Formula, Space group, Functional, Result
AgAl4Ca2Pd3, "P-4m2, no. 115", DFT (PBEsol), unit cell volume 189.3 Å³; number of formula units Z 1; volume per atom 18.93 Å³
Se3Te5, "Pm-3m, no. 221", PET-OMAD-S (machine-learned potential), unit cell volume 219.2 Å³; number of atoms in the cell 8; volume per atom 27.40 Å³
HoO3V, "Pnma, no. 62", r2SCAN+U+rVV10, unit cell volume 219.6 Å³; number of atoms in the cell 20
ordered Si0.5Ge0.125Sn0.375, "P2, no. 3", DFT (PBEsol), conventional cell volume (8 atoms) 202.3 Å³; volume per atom 25.28 Å³
B4N2PSb, Cm, r2SCAN+rVV10, cell volume V (Z = 2) 182.2 Å³
Al2As4BeSi, "Pc, no. 7", DFT (r2SCAN), unit-cell volume (16 atoms) 333.8 Å³
scheelite-type KO4Tc, -, r2SCAN+rVV10, unit cell volume 389.5 Å³; number of atoms in the cell 24; volume per atom 16.23 Å³
N4Y3Zr, "Cmmm, no. 65", DFT (r2SCAN), cell volume 221.3 Å³; number of formula units Z 2
Co2PtV3, "P4/mmm, no. 123", rSCAN, unit cell volume 73.91 Å³; number of atoms in the cell 6
CsGe2KPd, "P-6m2, no. 187", PET-OMAD-S (machine-learned potential), volume of the conventional unit cell 203.4 Å³; number of formula units Z 1
CrO5Pa, "Pbcm, no. 57", DFT (r2SCAN), unit cell volume 374.9 Å³; number of atoms in the cell 28
Ba3O9Y4, "R3, no. 146", DFT (PBEsol), "cell volume (hexagonal axes, 48 atoms) 800.4 Å³"